| Formula | Space group | Functional | Remark | Total magnetic moment [μB/formula unit] |
|---|---|---|---|---|
| Ni4Pt4Cu | I4/mmm | r²SCAN | - | 4.91 |
| La₂RuMnO₆ | Fm3̄m, no. 225 | r²SCAN | another spin order may be lower | 4.05 |
| RhBC₄N₄ | I4̄m2, no. 119 | r²SCAN | - | 0.00 |
| HfZrAgH₃ | P4/nmm, no. 129 | r²SCAN | - | 0.00 |
| HgSO₄ | Pmn2₁, no. 31 | r2SCANh | - | 0.00 |
| K₃La₂TbS₆ | C2/m, no. 12 | LDA+U | another spin order may be lower | 6.0 |
| Ta₄Si | P4₂/m, no. 84 | r²SCAN | - | 0.00 |
| Li3AlF6 | R3 | BEEF-vdW | - | 0.00 |
| Sc₆Sb₅Te | C2/m, no. 12 | r2SCAN+rVV10 | - | 0.00 |
| Ni₉CdIn₂ | P3̄m1, no. 164 | GGA-PBEsol | another spin order may be lower | 2.76 |
| La₄Bi₂O₉ | P1, no. 1 | HSE06 | - | 0.00 |
| NaPb3O6 | R3 | vdW-DF-cx | - | 0.00 |